Simulation summary

F4̄3m SiC(110) covered by Pm3̄m LaPb₃(110) by r2SCAN+rVV10 (remark: this method failed a lab check: work of separation) => ideal work of separation 1.72 J/m²
I4̄2d CuInS₂(101) covered by Pmn2₁ Cu₂MgSiSe₄(010) by r2SCAN+rVV10 => ideal work of separation 0.493 J/m², minimum atom–atom distance between film and substrate 2.27 Å, dipole-induced potential shift at the interface -0.463 eV
Fm3̄m HfC(100) covered by P2₁2₁2 Pd₇Se₄(100) by r2SCAN+rVV10 => ideal work of separation 2.20 J/m², minimum atom–atom distance between film and substrate 2.02 Å, Φ(film) − Φ(substrate) 0.89 eV
I4/mmm NbGa₃(101) covered by P6₃/mmc Ti₃Al(101̄0) by r2SCAN+rVV10 => ideal work of separation 3.87 J/m², minimum atom–atom distance between film and substrate 2.51 Å, Φ(film) − Φ(substrate) -0.96 eV
Cmcm ZrSi2(010) on P63/mmc MoTe2(0001) by r2SCAN+rVV10 (remark: this method failed a lab check: work of separation) => ideal work of separation 1.24 J/m²
Ia3̄ Lu₂O₃(100) covered by I4/mmm Ca₄P₂O(001) by r2SCAN+rVV10 => ideal work of separation 1.91 J/m², minimum atom–atom distance between film and substrate 2.20 Å, dipole-induced potential shift at the interface 1.68 eV
P2₁/c La₂Si₂O₇(011) covered by R3m MoS₂(0001) by r2SCAN+rVV10 => ideal work of separation 0.34 J/m², minimum atom–atom distance between film and substrate 3.17 Å, dipole-induced potential shift at the interface 0.75 eV
I4/mmm HfH₂(101) covered by I4̄ Ni₃P(110) by r2SCAN+rVV10 => ideal work of separation 2.92 J/m², minimum atom–atom distance between film and substrate 1.69 Å, Φ(film) − Φ(substrate) 1.07 eV
I4₁/amd YVO₄(100) covered by P6₃/mmc GaS(0001) by r2SCAN+rVV10 => ideal work of separation 0.319 J/m², minimum atom–atom distance between film and substrate 2.93 Å, dipole-induced potential shift at the interface -0.105 eV
P4̄3m Cu₃TaSe₄(110) covered by I4₁/amd Sn(100) by r2SCAN+rVV10 (remark: this method failed a lab check: work of separation) => ideal work of separation 0.65 J/m²
Pm3̄m Na₃OCl(100) covered by Pnma NiSi(001) by r2SCAN+rVV10 (remark: this method failed a lab check: work of separation) => ideal work of separation 2.01 J/m²
I4/mmm Ca₄P₂O(101) covered by R3̄m B(112̄0) by r2SCAN+rVV10 => ideal work of separation 2.08 J/m², minimum atom–atom distance between film and substrate 1.99 Å, dipole-induced potential shift at the interface 2.15 eV
P4/nmm SrTiN₂(001) covered by I4̄ ZnIn₂Se₄(001) by r2SCAN+rVV10 => ideal work of separation 1.14 J/m², minimum atom–atom distance between film and substrate 2.11 Å, dipole-induced potential shift at the interface 1.98 eV
P4₂/mnm TaO₂(100) covered by Pm3̄m TbZn(111) by r2SCAN+rVV10 => ideal work of separation 1.89 J/m², minimum atom–atom distance between film and substrate 1.98 Å, Φ(film) − Φ(substrate) -0.613 eV
I4/mcm RbN₃(100) covered by Pnma TiSi(001) by r2SCAN+rVV10 (remark: this method failed a lab check: work of separation) => ideal work of separation 1.01 J/m²
P4/mmm NbRu(101) on P63/mmc Hf(10-11) by r2SCAN+rVV10 => ideal work of separation 4.28 J/m², minimum atom–atom distance between film and substrate 2.61 Å, Φ(film) − Φ(substrate) 0.46 eV
Pnma SrGd₂O₄(001) covered by P4̄m2 AlInAs₂(100) [zincblende (110)] by r2SCAN+rVV10 => ideal work of separation 1.02 J/m², minimum atom–atom distance between film and substrate 1.76 Å, dipole-induced potential shift at the interface 1.63 eV
Fm3̄m NdTe(100) covered by Im3̄m W(100) by r2SCAN+rVV10 => ideal work of separation 2.93 J/m², minimum atom–atom distance between film and substrate 2.89 Å, Φ(film) − Φ(substrate) 1.39 eV
P3₁21 Te(101̄0) covered by Pmmn Cu₃Sn(100) by r2SCAN+rVV10 (remark: this method failed a lab check: work of separation) => ideal work of separation 0.895 J/m²
TiAl(101) on LaAlO3(10−10) (rhombohedral perovskite structure) by r2SCAN+rVV10 (remark: this method failed a lab check: a work of adhesion's change between two substrates) => ideal work of separation 1.54 J/m², adhesion energy W_ad (capped at twice the metal's surface energy) 1.54 J/m², Young contact angle θ_Y 104 °
P6₂22 TaGe₂(0001) covered by P6₃/mmc V₂AlC(0001) by r2SCAN+rVV10 => ideal work of separation 5.58 J/m², minimum atom–atom distance between film and substrate 2.59 Å, Φ(film) − Φ(substrate) 0.417 eV
Pmn2₁ Cu₂MgSiSe₄(010) covered by C2/c PrNbO₄(221̄) by r2SCAN+rVV10 => ideal work of separation 0.80 J/m², minimum atom–atom distance between film and substrate 1.99 Å, dipole-induced potential shift at the interface -0.44 eV
W(110) bonded to W₂C(111) by r2SCAN+rVV10 => ideal work of separation 4.76 J/m², adhesion energy W_ad (capped at twice the metal's surface energy) 4.76 J/m², Young contact angle θ_Y 78 °, interfacial spacing d 1.63 Å
P6/mmm YSi₂(101̄0) covered by Fm3̄m LaSe(100) by r2SCAN+rVV10 => ideal work of separation 1.37 J/m², minimum atom–atom distance between film and substrate 2.90 Å, Φ(film) − Φ(substrate) -2.26 eV
I4/mmm Sr₄As₂O(001) covered by Cmcm InPO₄(011) by r2SCAN+rVV10 => ideal work of separation 1.33 J/m², minimum atom–atom distance between film and substrate 2.29 Å
C2/m Gd₃BiO₃(100) covered by I4/mmm SnF₄(001) by r2SCAN+rVV10 => ideal work of separation 2.07 J/m², minimum atom–atom distance between film and substrate 2.12 Å, dipole-induced potential shift at the interface 3.68 eV
P4/mmm NbRu(101) covered by P4₂/mnm RuO₂(100) by r2SCAN+rVV10 => ideal work of separation 4.76 J/m², minimum atom–atom distance between film and substrate 2.07 Å, Φ(film) − Φ(substrate) 1.32 eV
Fm3̄m CaF₂(111) covered by Fm3̄m Na₂O(111), lattice match 2 by r2SCAN+rVV10 => ideal work of separation 0.221 J/m², minimum atom–atom distance between film and substrate 2.33 Å, dipole-induced potential shift at the interface -0.0769 eV
P3̄m1 Ta₂C(011̄1) covered by Pm3̄m TbZn(110) by r2SCAN+rVV10 => ideal work of separation 2.95 J/m², minimum atom–atom distance between film and substrate 2.09 Å, Φ(film) − Φ(substrate) -0.95 eV
R3̄m NaLuS₂(101̄4) covered by Fm3̄m BaTe(100) by r2SCAN+rVV10 => ideal work of separation 0.43 J/m², minimum atom–atom distance between film and substrate 3.09 Å, dipole-induced potential shift at the interface -0.29 eV
F4̄3m ZnSe(110) covered by I4̄ ZnAl₂Te₄(100) by r2SCAN+rVV10 => ideal work of separation 0.12 J/m², minimum atom–atom distance between film and substrate 3.59 Å, dipole-induced potential shift at the interface -0.14 eV
Pmc2₁ ScAlN₂(010) [wurtzite (10-10)] covered by P4/nmm HfSiS(001) by r2SCAN+rVV10 (remark: this method failed a lab check: work of separation) => ideal work of separation 0.794 J/m²